Within r²SCAN+U, CrMnSb₂O₈ (space group Cmmm, No. 65) (temperature: 300 K) is found to have a cubic anharmonic force as a percentage of the harmonic force at classical thermal displacements of 13, a 4ph percentage of the scattering rate of heat-carrying modes of 4 and a percentage contribution of tunneling to thermal conductivity of 1.

Sr₃Ta₂O₈ (strontium tantalum oxide) (space group C2/c, No. 15) (temperature: 300 K) was studied in r²SCAN, where its cubic anharmonic force as a percentage of the harmonic force at classical thermal displacements equals 15, its 4ph percentage of the scattering rate of heat-carrying modes equals 4 and its percentage contribution of tunneling to thermal conductivity equals 10.

Within r²SCAN, lithium nitride hydride (space group I4₁/a, No. 88) (temperature: 300 K) is found to have a cubic anharmonic force as a percentage of the harmonic force at classical thermal displacements of 22, a 4ph percentage of the scattering rate of heat-carrying modes of 12 and a percentage contribution of tunneling to thermal conductivity of 11.

ordered Sr₃SbAs₀.₅P₀.₅ (space group P2₁/c, No. 14) (temperature: 300 K) was studied in r²SCAN+rVV10, where its cubic anharmonic force as a percentage of the harmonic force at classical thermal displacements equals 19, its 4ph percentage of the scattering rate of heat-carrying modes equals 21 and its percentage contribution of tunneling to thermal conductivity equals 29.

Within r²SCAN+U, pyrophanite (manganese metatitanate) (space group R-3, No. 148) (temperature: 300 K) is found to have a cubic anharmonic force as a percentage of the harmonic force at classical thermal displacements of 15, a 4ph percentage of the scattering rate of heat-carrying modes of 6 and a percentage contribution of tunneling to thermal conductivity of 6.

Within r²SCAN, Mg₂VN₃ (magnesium vanadium nitride) (space group Cmc2₁, No. 36) (temperature: 600 K) is found to have a cubic anharmonic force as a percentage of the harmonic force at classical thermal displacements of 20, a 4ph percentage of the scattering rate of heat-carrying modes of 7 and a percentage contribution of tunneling to thermal conductivity of 4.

Within r²SCAN+rVV10, GeAsP (space group C2) (at 600 K) is found to have a cubic anharmonic force as a percentage of the harmonic force at classical thermal displacements of 22, a 4ph percentage of the scattering rate of heat-carrying modes of 11 and a percentage contribution of tunneling to thermal conductivity of 1.

Within r²SCAN, ZnBe3Te4 (space group P-43m) (at 300 K) is found to have a cubic anharmonic force as a percentage of the harmonic force at classical thermal displacements of 17, a 4ph percentage of the scattering rate of heat-carrying modes of 8 and a percentage contribution of tunneling to thermal conductivity of 1.

Within r²SCAN+rVV10, Sr₃Al₂P₄ (strontium aluminum phosphide) (space group Pnnm, No. 58) (temperature: 300 K) is found to have a cubic anharmonic force as a percentage of the harmonic force at classical thermal displacements of 18, a 4ph percentage of the scattering rate of heat-carrying modes of 4 and a percentage contribution of tunneling to thermal conductivity of 3.

Within r²SCAN+U, V₂MgO₂F₆ (space group P1, No. 1) (temperature: 600 K) is found to have a cubic anharmonic force as a percentage of the harmonic force at classical thermal displacements of 26, a 4ph percentage of the scattering rate of heat-carrying modes of 22 and a percentage contribution of tunneling to thermal conductivity of 32.

Within r²SCAN+rVV10, K4CdP2 (space group R-3m) (at 300 K) is found to have a cubic anharmonic force as a percentage of the harmonic force at classical thermal displacements of 26, a 4ph percentage of the scattering rate of heat-carrying modes of 9 and a percentage contribution of tunneling to thermal conductivity of 9.

Within r²SCAN+rVV10, ordered Ba₀.₇₅Ca₀.₂₅S (space group Cmmm, No. 65) (temperature: 300 K) is found to have a cubic anharmonic force as a percentage of the harmonic force at classical thermal displacements of 19, a 4ph percentage of the scattering rate of heat-carrying modes of 8 and a percentage contribution of tunneling to thermal conductivity of 3.

Within r²SCAN+U, SrCaFeP₂O₈ (space group P-1, No. 2) (temperature: 300 K) is found to have a cubic anharmonic force as a percentage of the harmonic force at classical thermal displacements of 14, a 4ph percentage of the scattering rate of heat-carrying modes of 10 and a percentage contribution of tunneling to thermal conductivity of 19.

Pr₂TiO₅ (praseodymium titanium oxide) (space group Pnma, No. 62) (temperature: 300 K) was studied in r²SCAN, where its cubic anharmonic force as a percentage of the harmonic force at classical thermal displacements equals 14, its 4ph percentage of the scattering rate of heat-carrying modes equals 6 and its percentage contribution of tunneling to thermal conductivity equals 11.

Zn₂Sn₃O₈ (zinc tin oxide) (space group C2/m, No. 12) (temperature: 600 K) was studied in r²SCAN, where its cubic anharmonic force as a percentage of the harmonic force at classical thermal displacements equals 22, its 4ph percentage of the scattering rate of heat-carrying modes equals 10 and its percentage contribution of tunneling to thermal conductivity equals 5.

Mn3CrS6 (space group R-3) (at 600 K) was studied in r²SCAN, where its cubic anharmonic force as a percentage of the harmonic force at classical thermal displacements equals 29, its 4ph percentage of the scattering rate of heat-carrying modes equals 8 and its percentage contribution of tunneling to thermal conductivity equals 29.

Bi₂Ba₂O₂Te₃ (space group C2/m, No. 12) (temperature: 300 K) was studied in r²SCAN+rVV10, where its cubic anharmonic force as a percentage of the harmonic force at classical thermal displacements equals 20, its 4ph percentage of the scattering rate of heat-carrying modes equals 14 and its percentage contribution of tunneling to thermal conductivity equals 7.

Within r²SCAN+U, MnHf₄P₆O₂₄ (space group R-3, No. 148) (temperature: 300 K) is found to have a cubic anharmonic force as a percentage of the harmonic force at classical thermal displacements of 12, a 4ph percentage of the scattering rate of heat-carrying modes of 27 and a percentage contribution of tunneling to thermal conductivity of 32.

Within r²SCAN+rVV10, Ba₆P₃O (space group Cmc2₁, No. 36) (temperature: 300 K) is found to have a cubic anharmonic force as a percentage of the harmonic force at classical thermal displacements of 23, a 4ph percentage of the scattering rate of heat-carrying modes of 6 and a percentage contribution of tunneling to thermal conductivity of 12.

CaAu₂F₈ (calcium gold fluoride) (space group I422, No. 97) (temperature: 600 K) was studied in r²SCAN, where its cubic anharmonic force as a percentage of the harmonic force at classical thermal displacements equals 24, its 4ph percentage of the scattering rate of heat-carrying modes equals 21 and its percentage contribution of tunneling to thermal conductivity equals 26.

Within r²SCAN+rVV10, AgCd₂InS₄ (silver cadmium indium sulfide) (space group I-42m, No. 121) (temperature: 300 K) is found to have a cubic anharmonic force as a percentage of the harmonic force at classical thermal displacements of 23, a 4ph percentage of the scattering rate of heat-carrying modes of 39 and a percentage contribution of tunneling to thermal conductivity of 6.

CaV₄O₉ (calcium vanadium oxide) (space group P4/n, No. 85) (temperature: 600 K) was studied in r²SCAN+U, where its cubic anharmonic force as a percentage of the harmonic force at classical thermal displacements equals 22, its 4ph percentage of the scattering rate of heat-carrying modes equals 11 and its percentage contribution of tunneling to thermal conductivity equals 15.

AgFe(CO3)2 (space group R-3) (at 300 K) was studied in r²SCAN+U, where its cubic anharmonic force as a percentage of the harmonic force at classical thermal displacements equals 14, its 4ph percentage of the scattering rate of heat-carrying modes equals 15 and its percentage contribution of tunneling to thermal conductivity equals 7.

Within r²SCAN, olivine-type dicalcium germanate (temperature: 300 K) is found to have a cubic anharmonic force as a percentage of the harmonic force at classical thermal displacements of 16, a 4ph percentage of the scattering rate of heat-carrying modes of 3 and a percentage contribution of tunneling to thermal conductivity of 5.